Q: What does r²SCAN+rVV10 give for Ba(110)/calcium hexaboride-structured LaB$_6$(111)?
A: The ideal work of separation (W$_{sep}$) is 1.27 J/m2, the metal–substrate work of adhesion W$_a$ (not exceeding 2σ_metal) is 0.80 J/m2, the wetting angle θ is 0 ° and the equilibrium interface separation d$_{eq}$ is 2.40 Å.

Q: What does r2SCAN give for Ca$_6$O$_8$Zr (Fm$\bar{3}$m, no. 225)?
A: The static dielectric constant is 12.8.

Task: estimate the PET-OMAD-S (machine-learned potential) result for As$_4$Ga$_5$Sb (R3m, no. 160) (at 6 GPa).
Answer: softest optical mode frequency at q = 0 (negative if unstable) 33.77 cm-1

Q: What does r2SCAN give for Mn2Ga (I4/mmm)?
A: The formation energy from the elements is -0.14 eV per atom.